DFT results

Q: What does r²SCAN give for Mo₃InS₃ (space group P6₃/m, No. 176)?
A: The unit-cell volume (Z = 2) is 291.3 Å³ and the volume per atom is 20.81 Å³.

Task: estimate the r²SCAN result for Ir₂MoTa (space group Cmmm, No. 65).
Answer: unit-cell volume (8 atoms) 122.7 Å³

Task: estimate the r²SCAN+rVV10 result for C₁₉H₁₄N₂O₃ (space group P1̄, No. 2).
Answer: unit-cell volume 702.2 Å³ and number of atoms in the cell 76

Q: What does r²SCAN give for Ti₃BaO₇ (space group C2/m, No. 12)?
A: The unit-cell volume is 533.3 Å³ and the number of atoms in the cell is 44.